Q: What does DFT-r2SCAN give for Zr₃InB in No. 221?
A: The energy above hull is 39 meV/atom, the cohesive energy is 5.64 eV/atom, the states at Fermi level is 0.55 per eV per atom, the unenhanced Sommerfeld coefficient is 6.55 mJ/(mol K²) and the density is 6.56 g/cm³.

Q: What does DFT-r2SCAN give for BaMgPdAu in No. 160?
A: The energy above hull is 82 meV/atom, the cohesive energy is 3.49 eV/atom, the states at Fermi level is 0.28 per eV per atom, the unenhanced Sommerfeld coefficient is 2.68 mJ/(mol K²), the density is 7.41 g/cm³ and the formation energy with spin-orbit coupling is -0.670 eV/atom.

Task: estimate the DFT-r2SCAN result for Y₄AsSe₃ in No. 139.
Answer: energy above hull 2 meV/atom, cohesive energy 5.37 eV/atom, states at Fermi level 0.40 per eV per atom, unenhanced Sommerfeld coefficient 7.60 mJ/(mol K²) and density 5.75 g/cm³

Task: estimate the DFT-r2SCAN result for Ni₉Sn₂Sb in No. 123.
Answer: energy above hull 7 meV/atom, cohesive energy 4.37 eV/atom, states at Fermi level 0.32 per eV per atom, unenhanced Sommerfeld coefficient 8.9 mJ/(mol K²), density 9.79 g/cm³ and formation energy with spin-orbit coupling -0.123 eV/atom

Q: What does DFT-r2SCAN give for YNi₄Au₈ in No. 139?
A: The energy above hull is 41 meV/atom, the cohesive energy is 4.06 eV/atom, the states at Fermi level is 0.53 per eV per atom, the unenhanced Sommerfeld coefficient is 16.2 mJ/(mol K²), the density is 14.96 g/cm³ and the formation energy with spin-orbit coupling is -0.216 eV/atom.

Q: What does DFT-r2SCAN give for PdPtSi in Pnma?
A: The energy above hull is 0.0 meV/atom, the cohesive energy is 5.56 eV/atom, the states at Fermi level is 0.18 per eV per atom, the unenhanced Sommerfeld coefficient is 1.26 mJ/(mol K²), the density is 12.58 g/cm³ and the formation energy with spin-orbit coupling is -0.728 eV/atom.

Task: estimate the DFT-r2SCAN result for Hf₃Fe₂ in No. 123.
Answer: energy above hull 76 meV/atom, cohesive energy 5.76 eV/atom, states at Fermi level 0.58 per eV per atom, unenhanced Sommerfeld coefficient 6.90 mJ/(mol K²), density 12.77 g/cm³ and formation energy with spin-orbit coupling -0.088 eV/atom

Task: estimate the DFT-r2SCAN result for Ta₅Nb₄Sn₂ in No. 2.
Answer: energy above hull 129 meV/atom, cohesive energy 6.57 eV/atom, states at Fermi level 0.81 per eV per atom, unenhanced Sommerfeld coefficient 20.9 mJ/(mol K²), density 12.18 g/cm³ and formation energy with spin-orbit coupling -0.023 eV/atom